r2SCAN+U predicts that rhombohedral Mn2HfF12 (R-3) has a unit cell volume (hexagonal axes, Z = 3) of 630.0 Å³.

WC gives hexagonal Zn3S2Se (P63mc) a unit cell volume (12 atoms) of 248.5 Å³.